DFT results

Compound & Symmetry & Case & Method & Remark & Result \\
\hline
BeCo2Ni2Pt & #123 & - & DFT (r2SCAN) & the magnetic order is undecided & net magnetic moment μ 0.00 μ_B/atom \\
Au4Ba & #139 & - & DFT (r2SCAN) & - & net magnetic moment μ 0.00 μ_B/atom \\
Li3MnSb2 & #122 & double counting: fixed, kelvin: 600 & PBEsol+DMFT at 600 K with a fixed double counting & - & magnetic-ion character at the poorer band edge in DMFT, set to 0 if gapless or if a wide band determines the gap 0.0 % \\
zinc blende boron monophosphide & - & - & DFT (PBEsol) & - & maximum phonon frequency at Γ (simulation cell) 811.6 cm⁻¹ \\